Simulation summary

We ran optB88-vdW on Ga2CdNb [P4/mmm, tetragonal] and found that its unit cell volume (4 atoms) is 70.64 Å³. When Al6AuSi2 [P-62m, hexagonal] is calculated with r2SCAN meta-GGA, the unit cell volume (Z = 1) is 148.9 Å³ and the volume per atom is 16.55 Å³. When Hg4S3Se [Pmn2_1, orthorhombic] is calculated with HISS+SOC, the unit cell volume is 415.1 Å³, the number of atoms in the cell is 16 and the volume per atom is 25.94 Å³. When Co4Fe3Ge2 [P-3m1, trigonal] is calculated with SevenNet-l3i5 (machine-learned potential), the conventional cell volume (9 atoms) is 104.5 Å³. When Bi8Te9 [R-3m] is calculated with GFN1-xTB (tight binding), the unit-cell volume (hexagonal axes, Z = 3) is 1569 Å³. When AlIrLi2 [F-43m, cubic] is calculated with DFT (PBEsol), the unit cell volume (16 atoms) is 208.0 Å³. When FrAgCuPo2 [I-4m2] is calculated with HSE06 hybrid DFT, the volume of the unit cell is 340.6 Å³ and the number of atoms in the cell is 10. We ran r2SCAN meta-GGA on Ga2PbPt2 [P6_3/mmc, hexagonal] and found that its volume of the conventional unit cell (Z = 2) is 194.0 Å³. When Ce5NaTe8 [I-4, tetragonal] is calculated with r²SCAN+rVV10, the unit-cell volume is 881.7 Å³, the number of formula units Z is 2 and the volume per atom is 31.49 Å³. When SiSe2 (silicon diselenide) [I-42d, tetragonal] is calculated with PET-MAD-S 1.6 (machine-learned potential), the unit-cell volume (12 atoms) is 313.8 Å³. When Zn2MgO3 [P-3m1, trigonal] is calculated with PBEsol+U, the volume of the unit cell (6 atoms) is 57.69 Å³ and the volume per atom is 9.615 Å³. When CuBiO2 [P4/nmm, tetragonal] is calculated with HSE06 hybrid DFT, the cell volume V (Z = 2) is 103.4 Å³. We ran DFT (PBEsol) on HgBaKSb [F-43m, cubic] and found that its volume of the conventional unit cell (Z = 4) is 545.8 Å³. We ran PET-OMat-S (machine-learned potential) on SiNbTa2O8 [P-4m2] and found that its unit-cell volume is 128.1 Å³ and its number of atoms in the cell is 12. When NiNbTi [I4mm, tetragonal] is calculated with DFT-LDA, the volume of the unit cell (Z = 2) is 85.81 Å³. When HgNaCsF6 [P312, trigonal] is calculated with HISS+SOC, the unit cell volume is 191.2 Å³, the number of atoms in the cell is 9 and the volume per atom is 21.24 Å³.